According to PET-OMat-S (machine-learned potential), Ti2WRu4Co [C2/m] has a unit cell volume of 228.0 Å³, a number of formula units Z of 2 and a volume per atom of 14.25 Å³.

According to PBE, Zr3W3Bi2 [R32] has a unit cell volume (hexagonal axes) of 483.4 Å³, a number of formula units Z of 3 and a volume per atom of 20.14 Å³.